At the r²SCAN level, Rh2BaAs (R-3m) shows a minimum optical phonon frequency ω_min at the Γ point (imaginary modes negative) of 54.01 1/cm, an e-ph resistivity at room temperature (I ∥ ab) of 28.00 μΩ-cm, a c-axis ρ_e-ph at room temperature of 129.5 μΩ-cm, an EPC constant λ of 0.407 and a mean free path of electrons at room temperature of 5.617 nm.
According to PBEsol, GaCd2CuSe4 (I-4) has a minimum optical phonon frequency ω_min at the Γ point (imaginary modes negative) of 46.46 1/cm.
According to PET-OMat-S (machine-learned potential), Sc2PdCu2 (I4/mmm) has a minimum optical phonon frequency ω_min at the Γ point (imaginary modes negative) of 106.2 1/cm.
At the r²SCAN level, rock-salt CaO (Fm-3m) (+3% uniaxial strain along [110], other dimensions held) shows a minimum optical phonon frequency ω_min at the Γ point (imaginary modes negative) of 255.4 1/cm.
According to HSE06, Ge2SiC (P3m1) has a minimum optical phonon frequency ω_min at the Γ point (imaginary modes negative) of 59.31 1/cm.
According to PET-OMat-S (machine-learned potential), Au9Pt2Ni (C2/m) (under biaxial strain of +3% in the (001) plane, other dimensions fixed) has a minimum optical phonon frequency ω_min at the Γ point (imaginary modes negative) of 31.15 1/cm.
At the PBEsol level, In2B2P3As (R3m) shows a minimum optical phonon frequency ω_min at the Γ point (imaginary modes negative) of 23.95 1/cm.
At the HSEsol+SOC level, AgLiO2 (C2/c) shows a minimum optical phonon frequency ω_min at the Γ point (imaginary modes negative) of 108.2 1/cm.
According to PET-OMat-S (machine-learned potential), MgGaBi (F-43m) has a minimum optical phonon frequency ω_min at the Γ point (imaginary modes negative) of 60.80 1/cm.
At the HSE06 level, Pd2RuMg (P4/mmm) shows a minimum optical phonon frequency ω_min at the Γ point (imaginary modes negative) of 115.8 1/cm.
At the LDA level, LaHBrI (R3m) shows a minimum optical phonon frequency ω_min at the Γ point (imaginary modes negative) of 86.08 1/cm.
According to PBEsol, Na2RbPS4 (I-42m) has a minimum optical phonon frequency ω_min at the Γ point (imaginary modes negative) of 55.79 1/cm, an average ε_∞ of 3.694, an orientationally averaged refractive index in the long-wavelength limit of 1.922 and a birefringence (n_e − n_o) of 0.013.
At the r²SCAN level, AlSiCN (P3m1) shows a minimum optical phonon frequency ω_min at the Γ point (imaginary modes negative) of 257.7 1/cm, a directionally averaged lattice thermal conductivity κ_L at room temperature of 299.3 W/mK, a κ_L perpendicular to c at room temperature of 331.4 W/mK, a lattice contribution to the c-axis thermal conductivity at room temperature of 235.0 W/mK and a mean phonon thermal conductivity κ_ph at room temperature, excluding phonon-isotope scattering of 308.7 W/mK.
According to SevenNet-0 (machine-learned potential), BiSnLi (R-3m) has a minimum optical phonon frequency ω_min at the Γ point (imaginary modes negative) of 32.08 1/cm.
At the HSE06 level, AgNi2Ta (P4/mmm) (with the lattice vectors of VNi2Ag) shows a minimum optical phonon frequency ω_min at the Γ point (imaginary modes negative) of 102.3 1/cm.
According to MACE-MPA-0 (machine-learned potential), AgCo2Sc (P4/mmm) has a minimum optical phonon frequency ω_min at the Γ point (imaginary modes negative) of 88.73 1/cm.
At the PBEsol level, Al2O3 (Pnma) shows a minimum optical phonon frequency ω_min at the Γ point (imaginary modes negative) of -31.79 1/cm and an orientationally averaged refractive index in the long-wavelength limit of 1.714. Measurements on Al2O3 (ruby, R-3c) find a refractive index of 1.77 (ruby).
At the r²SCAN level, ordered BeS0.5Se0.5 (I-42d) shows a minimum optical phonon frequency ω_min at the Γ point (imaginary modes negative) of 166.2 1/cm, a directionally averaged lattice thermal conductivity κ_L at room temperature of 55.87 W/mK, a κ_L perpendicular to c at room temperature of 54.35 W/mK, a lattice contribution to the c-axis thermal conductivity at room temperature of 58.89 W/mK and a mean phonon thermal conductivity κ_ph at room temperature, excluding phonon-isotope scattering of 66.96 W/mK.
At the r²SCAN level, In5Ga2Sb3As4 (R3m) (-3.6% uniaxial strain along [0001], other dimensions held) shows a minimum optical phonon frequency ω_min at the Γ point (imaginary modes negative) of 22.06 1/cm.
According to PBEsol, ZrLa2CaO6 (R-3) has a minimum optical phonon frequency ω_min at the Γ point (imaginary modes negative) of 88.74 1/cm.
According to HSE06, AcSCl (F-43m) (-1% biaxial strain in the (111) plane) has a minimum optical phonon frequency ω_min at the Γ point (imaginary modes negative) of 150.4 1/cm.
At the LDA level, AlTe (Fm-3m) (-1.5% uniaxial strain along [001]) shows a minimum optical phonon frequency ω_min at the Γ point (imaginary modes negative) of 141.1 1/cm.
According to PBEsol, TaLaCa2O6 (C2/m) (under +2.25% shear between [100] and [010]) has a minimum optical phonon frequency ω_min at the Γ point (imaginary modes negative) of -38.22 1/cm, an average ε_∞ of 4.512 and an orientationally averaged refractive index in the long-wavelength limit of 2.124.
According to r²SCAN, CuCNS (P63mc) (+3.6% shear strain between [0001] and [1-100]) has a minimum optical phonon frequency ω_min at the Γ point (imaginary modes negative) of 26.75 1/cm, an average ε_∞ of 4.590 and an orientationally averaged refractive index in the long-wavelength limit of 2.142.